monoclinic ZrO$_{2}$ (space group P2$_{1}$/c, #14), fluorine–nitrogen complex (F$_{O}$–N$_{O}$) by PBE0 → (0/3+) defect level above the top of the valence band 2.02 eV, (−/0) defect level above the top of the valence band 5.60 eV
LaIrBr (space group P-3m1) by r²SCAN+rVV10 → L* value 68, a* value -1, b* 1, CIE 1976 a,b chroma 1
W$_{2}$InCuO$_{8}$ (space group C2/c, #15), tungsten-on-indium antisite defect by DD-RSH-CAM → (2+/3+) defect level above the top of the valence band 0.47 eV, (2+/3+) defect level below the bottom of the conduction band 2.05 eV, (+/2+) defect level above the top of the valence band 0.98 eV, (+/2+) defect level below the bottom of the conduction band 1.53 eV, (0/+) defect level above the top of the valence band 1.47 eV, (0/+) defect level below the bottom of the conduction band 1.04 eV
Pr3Co11B4 (space group P6/mmm) by r2SCAN → praseodymium 5d occupation number per atom 2.5, occupied Pr 5d band center relative to the Fermi level -2.86 eV, cobalt 3d occupation number per atom 7.8, occupied Co 3d band center relative to the Fermi level -2.32 eV, boron 2p occupation number per atom 2.6, occupied B 2p band center relative to the Fermi level -3.84 eV
MnGe (space group P213), at 5 GPa by PBEsol → cell volume per atom 12.1 Å³ per atom
MoYN$_{3}$ (space group Ama2, #40) by HSE06 → lattice parameter a 3.731 angstrom, b-axis lattice constant 14.38 angstrom, length of lattice vector c 5.392 angstrom, mass density 5.209 g/cm3, mean NN distance 1.932 angstrom
Bi3S4 (space group R-3m) by r²SCAN+rVV10 → bismuth 6s occupation number per atom 2.0, occupied Bi 6s band center relative to the Fermi level -11.51 eV, bismuth 6p occupation number per atom 2.3, sulfur 3p occupation number per atom 4.6, occupied S 3p band center relative to the Fermi level -3.98 eV
NaBeBO3 (space group P-1) by r2SCAN → formation energy -2.60 eV per atom
Pd4AuB (space group C2/c) by r2SCAN → modulus of rigidity (G) 47.3 GPa, E 130 GPa, lateral contraction ratio ν 0.37, mass density 12.3 g/cm3, B 170 GPa, elastic anisotropy index Aᵁ 0.17
AlSr$_{2}$BaO$_{4}$F (space group I4/mcm, #140), -0.8% (110) biaxial strain by r²SCAN+D3(BJ)-ATM → cell volume per atom 14.5 Å³ per atom
glassy Si$_{0.54}$Al$_{0.28}$Ge$_{0.18}$O$_{1.86}$ by r²SCAN+rVV10 (remark: a learned potential made the glass) → harmonic vibrational heat capacity per unit mass at 100 K 0.252 kJ/(kg K), harmonic vibrational heat capacity per unit mass at 150 K 0.391 kJ/(kg K), harmonic vibrational heat capacity per unit mass at 200 K 0.507 kJ/(kg K), harmonic vibrational heat capacity per unit mass at 250 K 0.602 kJ/(kg K), harmonic vibrational heat capacity per unit mass at 300 K 0.681 kJ/(kg K), harmonic vibrational heat capacity per unit mass at 400 K 0.799 kJ/(kg K)
NpO3 (space group I4/mcm) by r2SCAN → absolute value of the spin moment μ$_{S}$ at the Np site (SOC included) 0.87 μB
MgPtNpO6 (space group P-31c) by r2SCAN → main component V$_{zz}$ of the EFG tensor at Mg 0.00 ×10²¹ V/m², main component V$_{zz}$ of the EFG tensor at O 11.3 ×10²¹ V/m², EFG asymmetry parameter η at the O site 0.59, O quadrupolar coupling constant C$_{Q}$ (absolute value) 6.97 MHz, highest pure quadrupole resonance frequency of oxygen 1.97 MHz
Pb2SbI (space group R-3m) by r²SCAN+rVV10 → cell volume per atom 35.6 Å³ per atom
Y$_{3}$TeI$_{7}$ (space group P3m1, #156) by r²SCAN+rVV10 → energy above the convex hull 18 meV/atom, crystal binding energy relative to isolated atoms 3.95 eV per atom, mass density 4.77 g/cm3, formation energy per atom including spin-orbit coupling -1.598 eV per atom
TiF (space group P3m1, #156) by r²SCAN+U+rVV10 → μ_0M_s 0.009 T, spin polarization ratio at the Fermi level 3 %